First-principles data

formula; space group; functional; stiffness matrix element C11 [GPa]; stiffness matrix element C12 [GPa]; stiffness matrix element C13 [GPa]; stiffness matrix element C22 [GPa]; stiffness matrix element C23 [GPa]; stiffness matrix element C33 [GPa]
monoclinic Nb5V3S20; Cm; r2SCAN+rVV10; 56.7; 20.7; 15.1; 159; 12.5; 91.3
orthorhombic Hf4PdCu; Cmmm; r²SCAN; 196; 114; 96.0; 177; 114; 196